First-principles data

At the r²SCAN level, BaCu$_{2}$Si(10-11) (R-3m, no. 166) (outermost layer half a plane of Si, subsurface Cu) shows a surface formation energy of 1.0 J/m^2.
At the HSE06 level, Ta$_{3}$WMo$_{2}$(101) (P4/mmm, no. 123) (thickness t = 6.1 Å) (remark: doubtful: it includes the strain energy of another functional's geometry) shows a surface formation energy of 3.4 J/m^2.
At the r2SCAN+rVV10 level, the (11-3) surface of Tb6IrBr10 (P-1) (ending in 4 Br (out of Tb4IrBr10) over Tb, Tb4IrBr6 (out of Tb4IrBr10) and Tb) shows a surface formation energy of 0.4 J/m^2.
At the r²SCAN level, Ce$_{3}$N$_{4}$(321) (I-43d, no. 220) (remark: perhaps lowered by a distortion) shows a surface formation energy of 1.2 J/m^2.
According to r2SCAN+rVV10, SbAsTe$_{3}$(40-1) (C2/m, no. 12) has a surface formation energy of 0.3 J/m^2.
At the r²SCAN level, the (001) surface plane of tetragonal erbium nickel germanide (ErNi2Ge2) (I4/mmm, No. 139) (without spin polarization) shows a surface formation energy of 1.5 J/m^2.
At the r2SCAN+rVV10 level, the (310) surface of Hg2In5Te2 (Cmce) shows a surface formation energy of 0.5 J/m^2.
At the r²SCAN level, Cu$_{2}$PtO$_{5}$(001) (C2/c, no. 15) (outermost layer half a plane of O, subsurface half a plane of Pt, half a plane of O and O) shows a surface formation energy of 1.4 J/m^2.
According to r²SCAN, the (321) surface of Ru3Sn4Sb3 (Im-3m) has a surface formation energy of 1.1 J/m^2.
According to r2SCAN+rVV10, the (211) surface of N (P42/mnm) has a surface formation energy of 0.0 J/m^2.
At the r2SCAN+rVV10 level, the (0001) surface of NbTe2 (P63/mmc) shows a surface formation energy of 0.2 J/m^2.
According to r2SCAN+rVV10, InAs$_{2}$Te(110) (P4/mmm, no. 123) (remark: perhaps lowered by a distortion) has a surface formation energy of 0.2 J/m^2.
According to r²SCAN, Nb$_{2}$P$_{4}$O$_{15}$(001) (P2$_{1}$, no. 4) (outermost layer O, subsurface O, O, O and Nb) has a surface formation energy of 1.0 J/m^2.
According to r²SCAN, the (20-25) surface of Nb15VMn15Si (R3m) (no spin) has a surface formation energy of 3.0 J/m^2.
According to r²SCAN, Ag$_{5}$InF$_{8}$(001) (C2/m, no. 12) (outermost layer half a plane of Ag, subsurface F) has a surface formation energy of 0.3 J/m^2.
At the r²SCAN level, the (20-1) surface of Y3ScSi4O14 (P2) shows a surface formation energy of 1.2 J/m^2.
According to r²SCAN, the (11-1) surface of LiBa2ZnFeN3 (Cc) has a surface formation energy of 0.6 J/m^2.
According to HISS, LiCrSe$_{2}$(11-20) (R-3m, no. 166) (thickness t = 7.3 Å) (remark: doubtful: it includes the strain energy of another functional's geometry) has a surface formation energy of 0.8 J/m^2.
According to r2SCAN+rVV10+SOC, TiNb$_{4}$Mo$_{5}$(110) (P4/mmm, no. 123) (thickness t = 9.0 Å) (remark: doubtful: it includes the strain energy of another functional's geometry) has a surface formation energy of 2.9 J/m^2.
According to MS-PBEl, Ag$_{2}$GeO$_{3}$(100) (Cmc2$_{1}$, no. 36) (thickness t = 14.5 Å) (remark: doubtful: it includes the strain energy of another functional's geometry) has a surface formation energy of 0.1 J/m^2.
According to r2SCAN+U, ZnFeAlO$_{4}$(001) (Imma, no. 74) (outermost layer half a plane of Al$_{2}$O$_{4}$, subsurface Zn) has a surface formation energy of 2.2 J/m^2.
According to r2SCAN+rVV10, the (101) surface of Ag2In2TeSe3 (C2) has a surface formation energy of 0.5 J/m^2.
According to r²SCAN, Y$_{2}$PdCuAl$_{4}$(100) (Amm2, no. 38) (outermost layer half a plane of YCu, subsurface Al) has a surface formation energy of 1.8 J/m^2.
At the r2SCAN+rVV10 level, the (110) surface of PBr7 (Pnma) (ending in half a plane of Br over half a plane of Br, Br, Br, half a plane of Br, half a plane of Br and P) shows a surface formation energy of 0.2 J/m^2.
At the r²SCAN level, K$_{2}$Te$_{3}$O$_{7}$(1-11) (P-1, no. 2) shows a surface formation energy of 0.2 J/m^2.
According to r2SCAN+rVV10, the (100) surface of AgZnInSe3 (C2221) has a surface formation energy of 0.6 J/m^2.
At the r²SCAN level, Ta$_{5}$NbC$_{4}$(11-2) (C2/m, no. 12) shows a surface formation energy of 2.3 J/m^2.
According to PET-OMAD-S (machine-learned potential), Mg$_{3}$TiRh$_{4}$(10-10) (R-3m, no. 166) (thickness t = 6.3 Å) has a surface formation energy of 2.0 J/m^2.
At the r²SCAN level, Cs$_{3}$CaInSn$_{3}$(001) (Pnma, no. 62) shows a surface formation energy of 0.2 J/m^2.
According to r²SCAN, the (310) surface of Co3SnB (Pm-3m) has a surface formation energy of 1.9 J/m^2.
At the HSE06 level, HfPd$_{5}$Cu$_{2}$(100) (I4/mmm, no. 139) (thickness t = 4.0 Å) (remark: doubtful: it includes the strain energy of another functional's geometry) shows a surface formation energy of 1.6 J/m^2.
According to r²SCAN, Y$_{6}$As$_{3}$PSe$_{2}$(11-2) (C2/m, no. 12) (outermost layer Y$_{6}$As$_{3}$PSe$_{2}$, subsurface Y$_{6}$As$_{3}$PSe$_{2}$) has a surface formation energy of 0.7 J/m^2.